Simulation summary

Crystal  Symmetry  Method  Result
ScPtGe  Pnma  DFT-r2SCAN  volume of the unit cell (12 atoms) 208.2 Å³
C5H8S3  C2/c  PET-OMAD-S+D3(BJ) (machine-learned potential)  unit cell volume 690.0 Å³; number of formula units Z 4
Ge4MoO11  P-1  DFT-PBEsol  unit cell volume (Z = 2) 314.6 Å³; volume per atom 9.830 Å³
ZrB2  Cmmm  DFT-PBEsol  unit cell volume 60.29 Å³; number of formula units Z 2